When NiBi6Br (Cm) is calculated with r²SCAN+rVV10, the current spin polarization P (majority minus minority) is 0.0 %, the v_F (rms) is 4.49 10⁵ m/s, the min. plasma freq. over all directions is 0.84 eV, the resistivity–MFP product is 49.6 10⁻¹⁶ Ω m², the ρ × λ (best axis) is 19.2 10⁻¹⁶ Ω m² and the ρλ along the worst axis is 258.6 10⁻¹⁶ Ω m².
We ran r²SCAN on potarite (PdHg) and found that its current spin polarization P (majority minus minority) is 0.0 %, its min. plasma freq. over all directions is 5.94 eV, its largest principal value of the plasma frequency tensor is 7.97 eV, its resistivity–MFP product is 12.6 10⁻¹⁶ Ω m², its ρ × λ (best axis) is 9.5 10⁻¹⁶ Ω m² and its ρλ along the worst axis is 15.0 10⁻¹⁶ Ω m².
When NbTeSe (P3m1, trigonal) is calculated with r²SCAN, the current spin polarization P (majority minus minority) is 0.0 %, the min. plasma freq. over all directions is 2.59 eV, the largest principal value of the plasma frequency tensor is 4.38 eV, the resistivity–MFP product is 15.1 10⁻¹⁶ Ω m², the ρ × λ (best axis) is 12.2 10⁻¹⁶ Ω m² and the ρλ along the worst axis is 28.7 10⁻¹⁶ Ω m².
We ran r²SCAN+rVV10 on Chevrel-phase AgMo₆S₈ and found that its current spin polarization P (majority minus minority) is 0.0 %, its v_F (rms) is 2.11 10⁵ m/s, its min. plasma freq. over all directions is 1.61 eV, its resistivity–MFP product is 36.5 10⁻¹⁶ Ω m², its ρ × λ (best axis) is 30.5 10⁻¹⁶ Ω m² and its ρλ along the worst axis is 40.5 10⁻¹⁶ Ω m².
When Nb₄Pd (Fmmm, orthorhombic) is calculated with r²SCAN+rVV10, the current spin polarization P (majority minus minority) is 0.0 %, the v_F (rms) is 5.12 10⁵ m/s, the min. plasma freq. over all directions is 4.86 eV, the resistivity–MFP product is 7.2 10⁻¹⁶ Ω m², the ρ × λ (best axis) is 4.9 10⁻¹⁶ Ω m² and the ρλ along the worst axis is 11.6 10⁻¹⁶ Ω m².
When YCCl (C2/m) is calculated with r²SCAN+rVV10, the current spin polarization P (majority minus minority) is 0.0 %, the v_F (rms) is 7.13 10⁵ m/s, the min. plasma freq. over all directions is 0.41 eV, the resistivity–MFP product is 23.9 10⁻¹⁶ Ω m², the ρ × λ (best axis) is 12.8 10⁻¹⁶ Ω m² and the largest principal value of the plasma frequency tensor is 5.52 eV.
When K₂SrAu₃Sb₃ (P6₃/mcm, hexagonal) is calculated with r²SCAN+rVV10, the current spin polarization P (majority minus minority) is 0.0 %, the v_F (rms) is 4.50 10⁵ m/s, the min. plasma freq. over all directions is 0.69 eV, the resistivity–MFP product is 23.0 10⁻¹⁶ Ω m², the ρ × λ (best axis) is 16.1 10⁻¹⁶ Ω m² and the ρλ along the worst axis is 179.4 10⁻¹⁶ Ω m².
We ran PBE on Zr3Mo3As2P (P-62m) and found that its current spin polarization P (majority minus minority) is 0.0 %.